Computed values

Crystal  Symmetry  Method  Result
ZnSnF6  R-3, rhombohedral  r2SCAN  electron density of states mass 0.54 m_e; effective density of conduction states at 300 K 1e+19 per cm³; hole mass 3.4 m_e; hole density of states mass 14 m_e; effective density of valence states at 300 K 1.3e+21 per cm³; distance to the next valence band 0.00 eV
C14H18O12S2Zn  P-1, triclinic  r2SCAN+rVV10  electron density of states mass 5.5 m_e; effective density of conduction states at 300 K 3.3e+20 per cm³; distance to the next conduction band 0.08 eV; hole mass 4.3 m_e; hole density of states mass 4.3 m_e; effective density of valence states at 300 K 2.3e+20 per cm³
C10H12MoO2S4  P-1, triclinic  r2SCAN+rVV10  electron density of states mass 6.7 m_e; effective density of conduction states at 300 K 4.4e+20 per cm³; distance to the next conduction band 0.00 eV; hole mass 2.3 m_e; hole density of states mass 3.1 m_e; effective density of valence states at 300 K 1.4e+20 per cm³
K2CuVCl6  C2, monoclinic  r2SCAN+U+rVV10  electron density of states mass 2.0 m_e; effective density of conduction states at 300 K 7.2e+19 per cm³; distance to the next conduction band of its spin 1.37 eV; distance to the conduction bottom of the other spin 1.56 eV; hole mass 5.8 m_e; hole density of states mass 6.2 m_e
LiCeSnBr6  P-31c, trigonal  r2SCAN+U  electron density of states mass 18 m_e; effective density of conduction states at 300 K 2e+21 per cm³; distance to the next conduction band of its spin 0.00 eV; distance to the conduction bottom of the other spin 0.75 eV; hole density of states mass 25 m_e; effective density of valence states at 300 K 3.1e+21 per cm³
Rb2KUCl8  P2/m, monoclinic  r2SCAN+U  electron density of states mass 13 m_e; effective density of conduction states at 300 K 1.2e+21 per cm³; distance to the next conduction band of its spin 0.00 eV; distance to the conduction bottom of the other spin 0.45 eV; hole mass 16 m_e; hole density of states mass 10 m_e
LuTa3O9  P21/m  r2SCAN  electron density of states mass 1.5 m_e; effective density of conduction states at 300 K 4.5e+19 per cm³; distance to the next conduction band 0.11 eV; hole mass 2.7 m_e; hole density of states mass 6.2 m_e; effective density of valence states at 300 K 3.9e+20 per cm³
Mg2SiS4  I-42m, tetragonal  r2SCAN  electron density of states mass 1.1 m_e; effective density of conduction states at 300 K 2.9e+19 per cm³; distance to the next conduction band 0.21 eV; hole mass 2.1 m_e; hole density of states mass 5.9 m_e; effective density of valence states at 300 K 3.6e+20 per cm³